Computed values

Formula	Symmetry	Method	Result
La8CoNi2Ir	P2/m, #10	DFT-r2SCAN	permittivity at 633 nm (ε1) -1.3; permittivity at 633 nm (ε2) 17
Mg6Pd2Ga	Immm, #71	DFT-r2SCAN	permittivity at 633 nm (ε1) -21; permittivity at 633 nm (ε2) 15
TiV3B4	Pmm2	DFT-r2SCAN	permittivity at 633 nm (ε1) 2.7; permittivity at 633 nm (ε2) 21
BaMg9Al2	I41/amd	DFT-r2SCAN	permittivity at 633 nm (ε1) -22; permittivity at 633 nm (ε2) 26
CaYPd2	P4/mmm, #123	DFT-r2SCAN	permittivity at 633 nm (ε1) -9.5; permittivity at 633 nm (ε2) 7.7
Zr2TiIr3	Immm, #71	DFT-r2SCAN	permittivity at 633 nm (ε1) 11; permittivity at 633 nm (ε2) 23
FeRh4Zn2Sn	P4/mmm, #123	DFT-r2SCAN	permittivity at 633 nm (ε1) 5.9; permittivity at 633 nm (ε2) 24
Sc5Al	P4/mmm, #123	DFT-r2SCAN	permittivity at 633 nm (ε1) -1.4; permittivity at 633 nm (ε2) 15
Sc3ZrC2S2	P3m1, #156	DFT-r2SCAN	permittivity at 633 nm (ε1) 14; permittivity at 633 nm (ε2) 7.1
In5SnBi2	Pbam, #55	r2SCAN+rVV10	permittivity at 633 nm (ε1) -32; permittivity at 633 nm (ε2) 25
Hf6SnBi	Pm-3, #200	DFT-r2SCAN	permittivity at 633 nm (ε2) 19
ZrInSb	P4/nmm, #129	r2SCAN+rVV10	permittivity at 633 nm (ε1) -2.2; permittivity at 633 nm (ε2) 37
Ta4NbRh5	P4/mmm	DFT-r2SCAN	permittivity at 633 nm (ε1) 7.6; permittivity at 633 nm (ε2) 29
Sc2BiO	P4/nmm, #129	DFT-r2SCAN	permittivity at 633 nm (ε1) 6.9; permittivity at 633 nm (ε2) 9.5
BaMg2Ag4Al	R-3m	DFT-r2SCAN	permittivity at 633 nm (ε1) -6.2; permittivity at 633 nm (ε2) 12
MgRhPdAl	F-43m, #216	DFT-r2SCAN	permittivity at 633 nm (ε1) -5.3; permittivity at 633 nm (ε2) 13
SmNiSi3	Cmmm, #65	DFT-r2SCAN	permittivity at 633 nm (ε1) 7.4; permittivity at 633 nm (ε2) 21
Pd9PtBi2	P4/mmm	DFT-r2SCAN	permittivity at 633 nm (ε1) -6.7; permittivity at 633 nm (ε2) 28
Pd2InGa2	P-3m1, #164	DFT-r2SCAN	permittivity at 633 nm (ε1) 2.1; permittivity at 633 nm (ε2) 27
Mg4AuGa	P4/mmm, #123	DFT-r2SCAN	permittivity at 633 nm (ε1) -12; permittivity at 633 nm (ε2) 8.4
BaSrPtSi	R3m, #160	r2SCAN+rVV10	permittivity at 633 nm (ε1) -6.2; permittivity at 633 nm (ε2) 8.5
LaY2Ir7Cu2	R-3m, #166	DFT-r2SCAN	permittivity at 633 nm (ε1) -13; permittivity at 633 nm (ε2) 27
La2PdP2	P63/mmc, #194	DFT-r2SCAN	permittivity at 633 nm (ε1) 6.5; permittivity at 633 nm (ε2) 13
Cu3SeS	P63mc, #186	DFT-r2SCAN	permittivity at 633 nm (ε1) 4.3; permittivity at 633 nm (ε2) 0.95